| compound | space group | system | functional | remark | result |
|---|---|---|---|---|---|
| AuCuZn | P3m1 | - | MACE-MPA-0 (machine-learned potential) | without LO-TO splitting | top zone-centre optical mode 189 cm⁻¹ |
| Be<sub>2</sub>Sn<sub>2</sub>As<sub>3</sub>P | C2 | C atom occupying an As lattice site (C<sub>As</sub>), 4c site (0.25, 0.74, 0.7), most favorable growth conditions for this defect | r2SCAN with HSE06 band edges | - | energy of formation for net charge 0 with the electron chemical potential at the VBM 2.83 eV; energy of formation for net charge -1 with the electron chemical potential at the VBM 2.86 eV |
| AgCuCdSiSe<sub>4</sub> | I-4 | Li atom occupying a Cd lattice site (Li<sub>Cd</sub>), in the growth limit that most favours this defect | r2SCAN with HSE06 band edges | - | formation energy with the Fermi level at midgap 0.17 eV |
| RhPdAg<sub>4</sub> | Pmmm | - | DFT (r2SCAN) | - | electronic DOS in a window of about ±0.2 eV centered on the Fermi energy 0.428 states/eV per atom; spin polarization around the Fermi energy -31.67 %; maximum spin magnetic moment on a single atom 0.800 μ_B |
| HfAg<sub>9</sub> | C2/m | - | DFT (r2SCAN) | - | D(E<sub>F</sub>) 0.38 per eV per atom |
| guanajuatite (dibismuth triselenide) | - | - | strained cells' levels (r2SCAN, without spin-orbit coupling) | - | hole deformation potential Ξ<sub>h</sub> 1.8 eV |
| SrNiGe2 | R-3m | (11-20) surface, 6.0 Å film | r2SCAN+rVV10 | - | work function 3.39 eV |
| CaLa<sub>2</sub>Rh<sub>9</sub> | R-3m | - | DFT (r2SCAN) | - | Rh–Rh nearest-neighbor distance 2.59 Å; first-neighbor distance r(La–Rh) 3.05 Å; first-neighbor distance r(Ca–Rh) 3.06 Å |
| LiCuMnCl<sub>4</sub> | Imma | - | r2SCAN+U | - | enthalpy of formation -1.45 eV atom⁻¹ |
| filled skutterudite Fe4CeP12 | - | point defect C(P), in the growth regime where the defect forms most readily | r2SCAN with HSE06 band edges | further charges may be stable | energy of formation for net charge -1 with the electron chemical potential at the VBM 3.76 eV |
| TiGe<sub>2</sub>O<sub>6</sub> | P-31m | - | r2SCANh | - | theoretical minimum direct band gap 3.818 eV |
| C8H7Cl4N2O2 | P21/m | - | r2SCAN+rVV10 | - | 2p orbital population per N atom (occupied states) 3.9; DOS-weighted average of E − E<sub>F</sub> over occupied N 2p states -6.96 eV; 3p orbital population per Cl atom (occupied states) 5.0; DOS-weighted average of E − E<sub>F</sub> over occupied Cl 3p states -4.49 eV |